Computed values

Crystal  Space group  Functional  Remark  Result
cubic Ga3BAs4  P-43m, No. 215  MACE-MPA-0 (machine-learned potential)  -  unit cell volume 168.9 Å³; number of formula units Z 1; volume per atom 21.11 Å³
trigonal La3LuSc2O9  P3m1, No. 156  r²SCAN  -  volume of the unit cell 210.6 Å³; number of atoms in the cell 15; volume per atom 14.04 Å³
orthorhombic Dy3Ni2Si3  Cmcm, No. 63  GGA-PBE  -  cell volume (32 atoms) 582.4 Å³; volume per atom 18.20 Å³
rhombohedral As2SeTe2  R3m, No. 160  PBE+D3(BJ)  -  cell volume V (hexagonal axes) 377.7 Å³; number of formula units Z 3
MgHg2Se3  P-3m1  PET-OMAD-S (machine-learned potential)  -  volume of the conventional unit cell 132.5 Å³; number of formula units Z 1
cubic EuB6  Pm-3m, No. 221  GGA-PBEsol  -  volume of the unit cell (Z = 1) 70.27 Å³
trigonal PtAuAs2  P-3m1, No. 164  MS2  -  unit cell volume 74.89 Å³; number of formula units Z 1
rhombohedral Cd3Hg2STe4  R3m, No. 160  Stillinger-Weber (force field)  -  unit cell volume (hexagonal axes) 957.2 Å³; number of formula units Z 3
tetragonal SrSc4Pd5  P4/mmm, No. 123  r²SCAN  -  volume of the unit cell (Z = 1) 192.0 Å³; volume per atom 19.20 Å³
monoclinic Ag3POSe3  Cm, No. 8  r²SCAN  -  cell volume 364.3 Å³; number of atoms in the cell 16; volume per atom 22.77 Å³
Sr2AuBi  Fm-3m  GGA-PBEsol  -  cell volume 483.9 Å³; number of atoms in the cell 16
monoclinic Au2AsPO8  C2, No. 5  MACE-MPA-0 (machine-learned potential)  doubtful: it relaxed to a cell whose proportions differ from the given one's by over 8%  cell volume 390.0 Å³; number of atoms in the cell 24
tetragonal Li2ZnSnS4  P-42c, No. 112  GGA-PBEsol  -  volume of the conventional unit cell (16 atoms) 333.7 Å³
hexagonal ScZrTc4  P63mc, No. 186  r²SCAN  -  unit-cell volume 202.6 Å³; number of atoms in the cell 12; volume per atom 16.88 Å³
hexagonal Hf3RhFe2Al3  P-62m, No. 189  HSE  -  conventional cell volume 141.8 Å³; number of atoms in the cell 9
monoclinic HfSnS4  Cm, No. 8  rVV10  -  cell volume 280.6 Å³; number of atoms in the cell 12; volume per atom 23.38 Å³